First-principles data

GGA-PBE run on Ta2CuSe4 (Pm) finished: volume of the conventional unit cell (Z = 1) = 148.0 Å³
GGA-PBEsol run on GaAlO3 (R3c) finished: volume of the conventional unit cell (hexagonal axes) = 273.4 Å³, number of formula units Z = 6
r²SCAN run on SnCe (P6_3/mmc) finished: volume of the conventional unit cell = 133.2 Å³, number of formula units Z = 2
HSE run on ZrHfCGe (P-6m2) finished: volume of the conventional unit cell (8 atoms) = 128.9 Å³, volume per atom = 16.11 Å³
GGA-PBEsol run on SrCaAuZn (Amm2) finished: volume of the conventional unit cell = 216.5 Å³, number of atoms in the cell = 8, volume per atom = 27.06 Å³
PET-OMAD-S (machine-learned potential) run on Na4Sb3Br3 (Cm) finished: volume of the conventional unit cell = 602.3 Å³, number of atoms in the cell = 20
GGA-PBE run on wolframite-type ScTaO4 (P2/c) finished: volume of the conventional unit cell (Z = 2) = 142.4 Å³
r²SCAN run on IrZrAs (P-43m) finished: volume of the conventional unit cell = 240.8 Å³, number of atoms in the cell = 12, volume per atom = 20.07 Å³